Simulation summary

YTaCo2Sb2 in Pmn21
functional: r2SCAN meta-GGA
mean Bader basin volume (Y): 15.0 Å³
mean Bader basin volume (Ta): 15.8 Å³
mean Bader basin volume (Co): 15.6 Å³
mean Bader basin volume (Sb): 25.9 Å³

SnPd2Te in P21/c
functional: r2SCAN meta-GGA
mean Bader basin volume (Pd): 19.2 Å³
mean Bader basin volume (Sn): 19.7 Å³
mean Bader basin volume (Te): 26.7 Å³

Al3PtLa in Pnma
functional: r2SCAN meta-GGA
mean Bader basin volume (La): 23.5 Å³
mean Bader basin volume (Pt): 37.0 Å³
mean Bader basin volume (Al): 13.5 Å³

Ca2NiPdN in P4/mmm
functional: r2SCAN meta-GGA
mean Bader basin volume (Ca): 13.1 Å³
mean Bader basin volume (Ni): 16.9 Å³
mean Bader basin volume (Pd): 30.8 Å³
mean Bader basin volume (N): 13.4 Å³

WV2Ta3 in Cmmm
functional: r2SCAN meta-GGA
mean Bader basin volume (Ta): 17.6 Å³
mean Bader basin volume (V): 12.7 Å³
mean Bader basin volume (W): 20.0 Å³

Al11RuLa in C2/m
functional: r2SCAN meta-GGA
mean Bader basin volume (La): 22.1 Å³
mean Bader basin volume (Ru): 34.6 Å³
mean Bader basin volume (Al): 15.0 Å³

InAu3Ba3 in C2/m
functional: r2SCAN meta-GGA
mean Bader basin volume (Ba): 30.2 Å³
mean Bader basin volume (Au): 36.1 Å³
mean Bader basin volume (In): 28.3 Å³

PaLiK2O4 in P2/m
functional: r2SCAN meta-GGA
mean Bader basin volume (K): 18.1 Å³
mean Bader basin volume (Li): 3.7 Å³
mean Bader basin volume (Pa): 16.3 Å³
mean Bader basin volume (O): 16.7 Å³

SrOHBr in C2/m
functional: r2SCAN meta-GGA
mean Bader basin volume (Sr): 18.7 Å³
mean Bader basin volume (O): 18.7 Å³
mean Bader basin volume (H): 3.2 Å³
mean Bader basin volume (Br): 41.7 Å³

YLaTe2 in R3m
functional: r2SCAN+rVV10
mean Bader basin volume (La): 24.8 Å³
mean Bader basin volume (Y): 18.8 Å³
mean Bader basin volume (Te): 41.2 Å³

Eu2CsI5 in P21/c
functional: r2SCAN+rVV10
mean Bader basin volume (Cs): 38.1 Å³
mean Bader basin volume (Eu): 22.5 Å³
mean Bader basin volume (I): 48.0 Å³

Ni(NH3)6(I3)2 in C2/c
functional: r2SCAN+U+rVV10
mean Bader basin volume (Ni): 9.5 Å³
mean Bader basin volume (N): 15.1 Å³
mean Bader basin volume (H): 4.3 Å³
mean Bader basin volume (I): 48.5 Å³

Sn4PtPd3Ca2 in P-4m2
functional: r2SCAN meta-GGA
mean Bader basin volume (Ca): 15.2 Å³
mean Bader basin volume (Pd): 24.2 Å³
mean Bader basin volume (Pt): 26.4 Å³
mean Bader basin volume (Sn): 23.4 Å³

C3H9Cl2N5 in P-1
functional: r2SCAN+rVV10
mean Bader basin volume (C): 8.2 Å³
mean Bader basin volume (H): 3.2 Å³
mean Bader basin volume (N): 13.8 Å³
mean Bader basin volume (Cl): 34.4 Å³

Ti4C2SbSe in P-6m2
functional: r2SCAN meta-GGA
mean Bader basin volume (Ti): 9.4 Å³
mean Bader basin volume (C): 14.2 Å³
mean Bader basin volume (Sb): 26.2 Å³
mean Bader basin volume (Se): 21.5 Å³

VOF2 in P1
functional: r2SCAN+U
mean Bader basin volume (V): 7.0 Å³
mean Bader basin volume (O): 14.9 Å³
mean Bader basin volume (F): 13.8 Å³